At the r2SCAN+rVV10 level, Ba2Cu2Te2S [C2/m] shows a Te 5p PDOS per atom integrated over occupied states of 5.2, a Te 5p-band center vs. VBM (occupied states) of -2.76 eV, a S 3p PDOS per atom integrated over occupied states of 5.3 and a S 3p-band center vs. VBM (occupied states) of -3.15 eV.

At the r2SCAN0 level, Cu2MgGeSSe3 [Cm] (2 GPa) shows a theoretical min. direct gap of 2.564 eV.

According to r2SCAN+DMFT at 600 K, RuReO4 [Pnc2] (double counting: following, bands: r2scan, kelvin: 600) has a DMFT magnetic-ion character of the band-edge states (lesser of the two edge values, 0 if there is no gap or a broad band defines it) of 0.00 %.

According to r2SCAN, Ca2Rh3Ni [R-3m] (-2% uniaxial strain along [1-100]) has a mean lateral strain ε_lat of 0.672 %.